Calculated properties

Compound  Symmetry  Case  Theory  Remark  Result
Pt2Pd5Ni4  C2/m  -  r²SCAN  -  density of electronic states at εF 0.77 per eV per atom
ordered Ba1.5Sr1.5Ga2  Amm2  -  r²SCAN  -  plasma energy 1.47 eV; RMS Fermi velocity 2.26 ×10⁵ m/s; resistivity–mean free path product (ρλ) 56.4 ×10⁻¹⁶ Ω m²; ħω_p,min 1.43 eV; largest principal plasma frequency 1.53 eV; product of bulk resistivity and mean free path (ρ0λ) along the optimal axis 54.0 ×10⁻¹⁶ Ω m²
Pr4BBr5  C2/m  -  r2SCAN+rVV10  -  average volume per atom 30.5 Å^3/atom
CoFeCaSi2  I-4m2  -  r2SCAN + spin-orbit coupling  -  Co orbital moment for magnetization along the b axis 0.007 Bohr magnetons
ordered K0.5Na1.5Al2Te3  C2/m  (10-1) face  r2SCAN+rVV10  -  surface formation energy 0.40 J m-2
HfSi on ZnS(110)  -  -  r2SCAN with HSE06 band edges  this method failed a lab check: a barrier's change between two contacts on one III–V crystal; this method failed a lab check: a barrier's change between two nitrides or other such compounds on Si or Ge  n-type SBH 0.241 eV; p-type SBH 3.12 eV
GaPtTh  P-62m  -  r²SCAN  -  bulk modulus B0 129 GPa
CuAlTe2  I-42d  F on Te's site, in the growth that favours it most  r2SCAN+rVV10 with HSE06 band edges  -  formation energy with the Fermi level at midgap 2.99 eV
CuBiSe2  R-3m  -  r2SCANh  -  average volume per atom 22.4 Å^3/atom
C6H11N9O10  P21  N 1s photoelectron line  HSE  -  BE relative to the VBM 400.48 eV
SrIn2Ge2  P-3m1  -  r²SCAN  -  formation energy -0.41 eV/atom
PtNi5  P-62m  -  r²SCAN  -  unscreened Drude plasma frequency ħω_p 5.72 eV; minimum unscreened plasma energy over polarizations 5.58 eV; plasmonic figure of merit −ε′/ε″ at 633 nm 0.70; solar absorptance αs (opaque) 27 %; visible light transmission (VLT) through a 10 nm film 19 %; bandwidth of hyperbolic dispersion 0.00 eV
In2ZnSr  Cmcm  -  r²SCAN  -  absolute value of the nuclear quadrupole coupling constant of zinc 5.62 MHz; position of the highest-frequency peak in the zinc NQR spectrum 1.61 MHz
trigonal V2ErK3O8  -  electron carriers  HSE  -  thermopower S with 1e+18 carriers/cm³ at 900 K -764 uV/K; thermopower S with 1e+19 carriers/cm³ at 900 K -566 uV/K; thermopower S with 1e+20 carriers/cm³ at 900 K -368 uV/K; thermopower S with 1e+21 carriers/cm³ at 900 K -180 uV/K
Sn4Pd5Mg4  R3m  -  r²SCAN  -  shear elastic modulus 34.6 GPa; tensile modulus 92.5 GPa; Poisson's ratio σ 0.34; mass per unit volume 7.21 g/cm^3; bulk modulus −V(∂P/∂V) 94.6 GPa; Ranganathan–Ostoja-Starzewski anisotropy index 0.14
Sn3SbAs2  Fmm2  -  r2SCAN+rVV10  -  mean atoms-in-molecules (AIM) charge on Sn 0.59 e; mean atoms-in-molecules (AIM) charge on Sb -0.33 e; mean atoms-in-molecules (AIM) charge on As -0.72 e